Simulation summary

1. monoclinic Gd₂BaS₃ in C2/m, no. 12: PET-OMat-S (machine-learned potential) cell volume V (Z = 2) 301.3 Å³
2. Bi2Sb2Se3Te3 in Pm: MACE-MPA-0 (machine-learned potential) cell volume V 323.0 Å³, number of formula units Z 1
3. orthorhombic Pt₃Rh in Pmmm, no. 47: vdW-DF-C09 cell volume V 58.91 Å³, number of atoms in the cell 4
4. Ga3Al3N2Sb4 in P3m1: PBEsol cell volume V 270.9 Å³, number of formula units Z 1, volume per atom 22.58 Å³
5. orthorhombic Ni₂Ge: r²SCAN cell volume V (12 atoms) 138.8 Å³
6. orthorhombic GaInPAs in P222₁, no. 17: vdW-DF3-opt2 cell volume V 195.9 Å³, number of formula units Z 2
7. orthorhombic Au₃Ru in Cmmm, no. 65: PET-MAD-S 1.6 (machine-learned potential) cell volume V 132.1 Å³, number of formula units Z 2
8. trigonal CdMg₄Te₅ in P3m1, no. 156: r2SCAN+rVV10 cell volume V 673.4 Å³, number of formula units Z 2